Crystal, Symmetry, Functional, Remark, Result
Y2Mn3OsSi4, "P-4m2, No. 115", DFT-PBEsol, another spin order may be lower, magnetic moment 5.85 μB/formula unit
CoPd, "Pm-3m, No. 221", DFT-PBEsol, other calculations of this phase find no net moment, magnetic moment 2.24 μB/formula unit
RbPt2S3, "R-3m, No. 166", DFT-r2SCAN, -, net magnetic moment 0.00 μB per formula unit
Cs2PbHgF6, "R-3, No. 148", r2SCAN+rVV10, -, magnetic moment 0.00 μB per formula unit
Au2InGaS4, "P2/m, No. 10", DFT-r2SCAN, -, magnetic moment per formula unit 0.00 μB
Pb4CdTe5, I4/m, r2SCAN+rVV10, -, total spin moment 0.00 μB per formula unit
Rb4La3CeO8, R-3m, r2SCAN+U, -, total spin moment per formula unit 1.00 μB
K4Ga4Ge12Si7, "P-43n, No. 218", DFT-r2SCAN, -, magnetic moment per formula unit 0.00 μB
monoclinic MnSb2S4, -, r2SCAN+rVV10, -, total magnetic moment per formula unit 0.00 μB
Zn3(OH)2S2, "Fdd2, No. 43", r2SCAN+rVV10, -, total spin moment 0.00 μB per formula unit
Pb7InZr8O24, P1, B3LYP, the magnetic order is undecided, net magnetic moment 1.00 μB per formula unit
Y3Pd3Sb4, "I-43d, No. 220", r2SCAN+rVV10, -, total magnetic moment per formula unit 0.00 Bohr magnetons
MgHf2Ta2C2, "Cm, No. 8", DFT-r2SCAN, -, net magnetic moment 0.00 μB/formula unit
TiBr2 (titanium dibromide), "P-3m1, No. 164", AM05, it relaxed far from the starting structure, net magnetic moment 0.00 μB per formula unit
MgNi4CoO8, P-1, r2SCAN+U, -, net moment 1.00 μB/formula unit
BaLa2Cu6, "P6/mmm, No. 191", DFT-r2SCAN, -, net magnetic moment 0.00 μB/formula unit